With HSE06 + spin-orbit coupling, we obtain for holes in tetragonal Cu2WSe4 (I-42m, no. 121) a largest ratio of power factor to scattering time at 300 K with a thermopower of at least 100 μV/K in magnitude of 11 ×10¹⁰ W/(m K² s).
With HSE06 + spin-orbit coupling, we obtain for electrons in Ba2SrBN3 (P4/mmm) a maximum PF/τ at 300 K of 8.9 ×10¹⁰ W/(m K² s), a maximum PF/τ at 600 K of 28 ×10¹⁰ W/(m K² s) and a maximum PF/τ at 900 K of 55 ×10¹⁰ W/(m K² s).
With HSE06 + spin-orbit coupling, we obtain for holes in Mg3AsN (P4/mbm) a maximum PF/τ at 300 K of 5.1 ×10¹⁰ W/(m K² s), a maximum PF/τ at 600 K of 21 ×10¹⁰ W/(m K² s) and a maximum PF/τ at 900 K of 49 ×10¹⁰ W/(m K² s).
With HSE06 + spin-orbit coupling, we obtain for electrons in monoclinic Ge2SiO6 (C2/c, no. 15) a maximum PF/τ at 300 K of 2.9 ×10¹⁰ W/(m K² s), a maximum PF/τ at 600 K of 8.1 ×10¹⁰ W/(m K² s) and a maximum PF/τ at 900 K of 14 ×10¹⁰ W/(m K² s).
With HSE06 + spin-orbit coupling, we obtain for holes in Ti2ReB2 (P4/mbm) a maximum PF/τ at 300 K of 1.9 ×10¹⁰ W/(m K² s), a maximum PF/τ at 600 K of 5.7 ×10¹⁰ W/(m K² s) and a maximum PF/τ at 900 K of 9.2 ×10¹⁰ W/(m K² s).
With r²SCAN + spin-orbit coupling, we obtain for holes in YBi(BO3)2 (R-3) a maximum PF/τ at 300 K of 28 ×10¹⁰ W/(m K² s), a maximum PF/τ at 600 K of 43 ×10¹⁰ W/(m K² s) and a maximum PF/τ at 900 K of 45 ×10¹⁰ W/(m K² s).
Calculations on holes in ScNbS4 (C2/m) with HSE06 + spin-orbit coupling yield a maximum PF/τ at 300 K of 12 ×10¹⁰ W/(m K² s), a maximum PF/τ at 600 K of 31 ×10¹⁰ W/(m K² s) and a maximum PF/τ at 900 K of 58 ×10¹⁰ W/(m K² s).
Calculations on electrons in monoclinic Ba2ZnO3 (C2/c, no. 15) with HSE06 + spin-orbit coupling yield a maximum PF/τ at 300 K of 2.6 ×10¹⁰ W/(m K² s), a maximum PF/τ at 600 K of 7.1 ×10¹⁰ W/(m K² s) and a maximum PF/τ at 900 K of 13 ×10¹⁰ W/(m K² s).